DFT results

Crystal  Symmetry  Theory  Result
Sr2CoMoO6  P21/c  r2SCAN+U  Co 3d orbital occupancy per atom 7.1; band center ε_3d − E_VBM of occupied Co states -2.60 eV; Mo 4d orbital occupancy per atom 3.3; band center ε_4d − E_VBM of occupied Mo states -4.93 eV; O 2p orbital occupancy per atom 5.1; band center ε_2p − E_VBM of occupied O states -2.88 eV
NaFeN  P21/c  r2SCAN  Fe 3d orbital occupancy per atom 6.4; band center ε_3d − E_VBM of occupied Fe states -2.83 eV; N 2p orbital occupancy per atom 4.5; band center ε_2p − E_VBM of occupied N states -3.93 eV
Cs4PdGe2O7  P-1  r2SCAN  Cs 5p orbital occupancy per atom 5.9; band center ε_5p − E_VBM of occupied Cs states -7.72 eV; Pd 4d orbital occupancy per atom 8.6; band center ε_4d − E_VBM of occupied Pd states -1.56 eV; Ge 4s orbital occupancy per atom 0.5; band center ε_4s − E_VBM of occupied Ge states -7.20 eV
K2MnInBr6  P-1  r2SCAN+U+rVV10  In 5p orbital occupancy per atom 1.2; Br 4p orbital occupancy per atom 5.6; band center ε_4p − E_VBM of occupied Br states -2.92 eV
Na2CeSb2S6  C2/m  r2SCAN+rVV10  S 3p orbital occupancy per atom 4.7; band center ε_3p − E_VBM of occupied S states -2.44 eV
MgB4  Pnma  r2SCAN  B 2p orbital occupancy per atom 2.7; band center ε_2p − E_VBM of occupied B states -5.89 eV
TiAl12  Im-3  r2SCAN  Ti 3d orbital occupancy per atom 3.2; DOS-weighted average of E − EF over occupied Ti 3d states -1.62 eV; Al 3p orbital occupancy per atom 2.1; DOS-weighted average of E − EF over occupied Al 3p states -3.81 eV
C8H18N2NiP2S2  P21/c  r2SCAN+rVV10  C 2p orbital occupancy per atom 3.2; band center ε_2p − E_VBM of occupied C states -5.54 eV; P 3p orbital occupancy per atom 2.4; band center ε_3p − E_VBM of occupied P states -4.45 eV; S 3p orbital occupancy per atom 4.3; band center ε_3p − E_VBM of occupied S states -2.44 eV
BaVAs2O8  P21/c  r2SCAN+U  Ba 5p orbital occupancy per atom 5.9; band center ε_5p − E_VBM of occupied Ba states -11.40 eV; V 3d orbital occupancy per atom 3.0; band center ε_3d − E_VBM of occupied V states -3.21 eV; As 4s orbital occupancy per atom 0.5; band center ε_4s − E_VBM of occupied As states -9.82 eV
AgNb3O8  Ibam  r2SCAN  Ag 4d orbital occupancy per atom 9.9; band center ε_4d − E_VBM of occupied Ag states -1.25 eV; Nb 4d orbital occupancy per atom 2.5; band center ε_4d − E_VBM of occupied Nb states -4.64 eV; O 2p orbital occupancy per atom 4.8; band center ε_2p − E_VBM of occupied O states -3.39 eV
LiPbUCl6  P-31c  r2SCAN+U  Pb 6s orbital occupancy per atom 2.0; band center ε_6s − E_VBM of occupied Pb states -8.27 eV; Pb 6p orbital occupancy per atom 1.1; U 6d orbital occupancy per atom 1.6; U 5f orbital occupancy per atom 3.2; band center ε_5f − E_VBM of occupied U states -0.10 eV
YTiIr2Ga  I-4m2  r2SCAN  Ga 4s orbital occupancy per atom 1.2; DOS-weighted average of E − EF over occupied Ga 4s states -7.34 eV; Ga 4p orbital occupancy per atom 2.4; DOS-weighted average of E − EF over occupied Ga 4p states -3.58 eV
CuNiCoS4  Imma  r2SCAN  Cu 3d orbital occupancy per atom 9.6; DOS-weighted average of E − EF over occupied Cu 3d states -2.83 eV; Ni 3d orbital occupancy per atom 8.5; DOS-weighted average of E − EF over occupied Ni 3d states -3.18 eV; Co 3d orbital occupancy per atom 7.6; DOS-weighted average of E − EF over occupied Co 3d states -2.16 eV
Fr8CmO6  P-1  r2SCAN+rVV10  Cm 6d orbital occupancy per atom 1.5; center of gravity of occupied Cm 6d states relative to the valence band edge Ev -2.20 eV; Cm 5f orbital occupancy per atom 6.9; center of gravity of occupied Cm 5f states relative to the valence band edge Ev -1.64 eV; O 2p orbital occupancy per atom 5.1; band center ε_2p − E_VBM of occupied O states -1.48 eV
Sr2PdAu7  P-4m2  r2SCAN  Pd 4d orbital occupancy per atom 9.5; DOS-weighted average of E − EF over occupied Pd 4d states -2.09 eV; Au 5d orbital occupancy per atom 9.8; DOS-weighted average of E − EF over occupied Au 5d states -4.35 eV
LuNi4B  P6/mmm  r2SCAN  B 2p orbital occupancy per atom 2.7; DOS-weighted average of E − EF over occupied B 2p states -4.67 eV